crystal & symmetry & theory & Drude plasma frequency [eV] & root mean square (RMS) electron velocity on the Fermi surface [×10⁵ m/s] & product of electrical resistivity ρ and carrier mean free path λ [×10⁻¹⁶ Ω m²] & ħω_p,min [eV] & largest intraband plasma frequency [eV] & ρλ product along the best axis [×10⁻¹⁶ Ω m²] \\
\hline
VMoB & Pnma, no. 62 & r2SCAN & 3.49 & 3.98 & 17.0 & 2.99 & 3.99 & 13.7 \\
MoPt$_3$Si$_4$ & Pnma, no. 62 & r2SCAN & 3.10 & 5.26 & 29.7 & 2.05 & 3.86 & 22.9 \\
Hf$_2$ZrIr$_3$ & Cmmm, no. 65 & r2SCAN & 5.64 & 5.79 & 9.59 & 5.06 & 6.42 & 7.25 \\
Y$_2$Zr$_3$Rh$_4$ & P2$_1$/c, no. 14 & r2SCAN & 2.03 & 2.45 & 31.2 & 1.86 & 2.11 & 28.9 \\
SrAgAu2In & I-4m2 & r2SCAN & 5.32 & 9.14 & 16.2 & 4.88 & 5.53 & 14.8 \\
LaNi$_2$Cu$_9$ & I4$_1$/amd, no. 141 & r2SCAN & 3.38 & 3.45 & 16.0 & 3.30 & 3.54 & 14.6 \\
Sc2RuGe2 & C2/m & r2SCAN & 1.95 & 2.17 & 31.3 & 1.56 & 2.40 & 20.3 \\
Ca$_3$AuAl$_3$ & C2/m, no. 12 & r2SCAN & 3.24 & 3.94 & 20.1 & 2.48 & 4.19 & 13.2 \\
Y$_2$AgAu$_3$ & P-3m1, no. 164 & r2SCAN & 4.08 & 5.07 & 16.9 & 3.94 & 4.15 & 15.6 \\
V3CP & Pnma & r2SCAN & 2.70 & 2.16 & 16.1 & 2.58 & 2.87 & 14.5 \\
Zr2Ni3In5 & Cmc21 & r2SCAN & 2.81 & 3.72 & 24.4 & 1.20 & 4.29 & 11.0 \\
Er2Al3Ge4 & Cmce & r2SCAN & 3.69 & 6.60 & 27.3 & 1.82 & 5.28 & 16.7 \\